{"formula": "hexagonal Ag1 Er1 Ge1", "sg": "P-62m, no. 189", "xc": "r²SCAN", "interband imaginary permittivity ε″ at 0.5 eV": 15, "interband imaginary permittivity ε″ at 0.75 eV": 12, "interband imaginary permittivity ε″ at 1 eV": 19, "interband imaginary permittivity ε″ at 1.25 eV": 24, "interband imaginary permittivity ε″ at 1.5 eV": 23, "interband imaginary permittivity ε″ at 2 eV": 18}
{"formula": "orthorhombic H4 Ni1 Ra1", "sg": "Cmcm, no. 63", "xc": "r²SCAN", "average volume per atom [Å3/atom]": 12.3}